Compound  Space group  Method  Result
Mg2Pt3CuSi4  P-4m2, #115  r2SCAN meta-GGA  Im ε_inter at ħω = 3 eV 6.5; Im ε_inter at ħω = 5 eV 9.0
SrAu2Al  Pnma, #62  r2SCAN meta-GGA  Im ε_inter at ħω = 3 eV 6.0; Im ε_inter at ħω = 5 eV 4.4
Ba2Ga3Sn  Fmmm, #69  r2SCAN meta-GGA  Im ε_inter at ħω = 3 eV 14; Im ε_inter at ħω = 5 eV 7.7
SrCaAu2In4  Amm2, #38  r2SCAN meta-GGA  Im ε_inter at ħω = 0.5 eV 36; Im ε_inter at ħω = 0.75 eV 41; Im ε_inter at ħω = 1 eV 34; Im ε_inter at ħω = 1.25 eV 28; Im ε_inter at ħω = 1.5 eV 25; Im ε_inter at ħω = 2 eV 20
L12 ScIr3  Pm-3m, #221  r2SCAN meta-GGA  Im ε_inter at ħω = 3 eV 14; Im ε_inter at ħω = 5 eV 12
Hf2TiNiIr2Al3  Amm2  r2SCAN meta-GGA  Im ε_inter at ħω = 0.5 eV 17; Im ε_inter at ħω = 0.75 eV 20; Im ε_inter at ħω = 1 eV 32; Im ε_inter at ħω = 1.25 eV 55; Im ε_inter at ħω = 1.5 eV 35; Im ε_inter at ħω = 2 eV 24
La2Au3Al  Pmm2, #25  r2SCAN meta-GGA  Im ε_inter at ħω = 0.5 eV 106; Im ε_inter at ħω = 0.75 eV 66; Im ε_inter at ħω = 1 eV 36; Im ε_inter at ħω = 1.25 eV 23; Im ε_inter at ħω = 1.5 eV 17; Im ε_inter at ħω = 2 eV 11
HfPtSi  Pnma, #62  r2SCAN meta-GGA  Im ε_inter at ħω = 3 eV 15; Im ε_inter at ħω = 5 eV 11
Y2TiInN  P4/mmm, #123  r2SCAN meta-GGA  Im ε_inter at ħω = 3 eV 13; Im ε_inter at ħω = 5 eV 5.8
Sr2Rh4AgSn3  P-4m2, #115  r2SCAN meta-GGA  Im ε_inter at ħω = 3 eV 9.6; Im ε_inter at ħω = 5 eV 4.1
La2CeYN4  P2/m  r2SCAN meta-GGA  Im ε_inter at ħω = 0.5 eV 6.1; Im ε_inter at ħω = 0.75 eV 7.6; Im ε_inter at ħω = 1 eV 13; Im ε_inter at ħω = 1.25 eV 9.6; Im ε_inter at ħω = 1.5 eV 2.4; Im ε_inter at ħω = 2 eV 2.4
Y2MgSn2  Immm, #71  r2SCAN meta-GGA  Im ε_inter at ħω = 3 eV 13; Im ε_inter at ħω = 5 eV 8.1